* YBaSe<sub>2</sub>H (P4/mmm): PET-OMAD-S (machine-learned potential) unit cell volume (5 atoms) 128.6 Å³
* cubic BaCl2 (Fm-3m): PBE unit cell volume 403.7 Å³, number of formula units Z 4, volume per atom 33.64 Å³
* Mo<sub>10</sub>Ti<sub>3</sub>KS<sub>26</sub> (P-6): r2SCAN unit cell volume (Z = 1) 970.4 Å³, volume per atom 24.26 Å³
* HfGaSe<sub>3</sub> (P3m1): r2SCAN+rVV10 volume of the unit cell (10 atoms) 251.5 Å³
* VMnSe<sub>3</sub>F (Cm): r2SCAN+rVV10 unit-cell volume 2722 Å³, number of atoms in the cell 144
* AgPt2Se3 (P-3m1): r2SCAN+rVV10 unit cell volume 244.1 Å³, number of atoms in the cell 12
* IrAuBe2 (Fm-3m): PBE unit cell volume (16 atoms) 188.3 Å³
* TiGaBr6 (R-3): HSE06 cell volume (hexagonal axes) 661.1 Å³, number of formula units Z 3